{"formula": "KGaH4", "sg": "Pnma", "xc": "r²SCAN", "dS/dΩ of the strongest Raman line within 1800–2800 cm⁻¹ [10⁻⁹ per cm and steradian]": 407.1}
{"formula": "Ca2OsH6", "sg": "Fm-3m", "xc": "r²SCAN", "dS/dΩ of the strongest Raman line within 1800–2800 cm⁻¹ [10⁻⁹ per cm and steradian]": 427.5}